DFT results

crystal; space group; functional; calculated bandgap energy [eV]
EuF6Na2; Amm2; DFT-HSE06; 0.00